DFT results

Ca2AgBiTe4 [P2/m] was studied in r2SCAN+rVV10, where its net moment equals 0.00 μB per formula unit. C4H8O2N4 [P-1, no. 2] was studied in HSE06+D3, where its total spin moment per formula unit equals 0.00 μB. Th3Si2 [P4/mbm, no. 127] was studied in vdW-DF2, where its net magnetic moment equals 0.00 μB/formula unit. Within r2SCAN+rVV10, Ta2NiO4Se2 [C2/m, no. 12] is found to have a total magnetic moment of 0.04 μB/formula unit. Within PBEsol+SOC, VFe3 [I4/mmm, no. 139] (remark: doubtful; another spin order may be lower) is found to have a net moment of 5.53 μB per formula unit. Sr3Fe2Al7 [R-3m, no. 166] was studied in GGA-PBE, where its net magnetic moment equals 0.00 μB per formula unit. Sc6SiS4 [C2/m, no. 12] was studied in r²SCAN, where its magnetic moment equals 0.00 μB per formula unit. Within GGA-PBEsol, TiCoCu4 [F-43m] is found to have a magnetic moment of 0.29 μB/formula unit. GdSnMoI7O24 [P1, no. 1] was studied in r2SCAN+rVV10 (remark: the magnetic order is undecided), where its net magnetic moment per formula unit equals 7.00 μB. Within WC, L10 FeNi [P4/mmm, no. 123] is found to have a total spin moment of 3.12 μB/formula unit. Within GGA-PBEsol, Na2NiPd2 [C2/m, no. 12] (remark: another spin order may be lower) is found to have a magnetic moment of 0.53 μB/formula unit. MnGe5Te6Se [R3m, no. 160] was studied in r²SCAN (remark: the magnetic order is undecided), where its magnetic moment per formula unit equals 0.00 μB. Within r²SCAN, CaPbLa2I4 [Imm2] is found to have a magnetic moment of 0.00 μB per formula unit. Ti3Mn2Fe [P4/mmm] was studied in GAM (remark: doubtful), where its total spin moment per formula unit equals 2.98 μB. Ta11Al4 [P2/m, no. 10] was studied in r²SCAN, where its magnetic moment equals 0.00 μB/formula unit. Within HSE06+D3, rutile iron difluoride (remark: D3 may have made this false; in its own antiferromagnetic order) is found to have a total spin moment of 0.00 μB/formula unit. Rb7CaLu6F27 [Imm2, no. 44] was studied in r²SCAN, where its magnetic moment equals 0.00 μB/formula unit. Within r²SCAN, Ti2AgC [P4/nmm] is found to have a total magnetic moment of 0.00 μB per formula unit. Within MS1, Ir2Co4PtGeSi4 [I4mm, no. 107] (remark: another spin order may be lower) is found to have a magnetic moment of 3.38 μB per formula unit. Pd2MnNiO4 [C2/m] was studied in r²SCAN (remark: another spin order may be lower), where its net magnetic moment equals 4.96 μB/formula unit. Within r2SCAN+rVV10, MgPdIn [F-43m] is found to have a net magnetic moment of 0.00 μB per formula unit. CsCuSiTe3 [C2221, no. 20] was studied in r2SCAN+rVV10, where its net moment equals 0.00 μB/formula unit. Within r²SCAN, VNb2TaO8 [Cmm2] (remark: another spin order may be lower) is found to have a total magnetic moment of 4.00 μB/formula unit. Within GAM, Pd5Ni [R32, no. 155] is found to have a net magnetic moment of 2.60 μB per formula unit.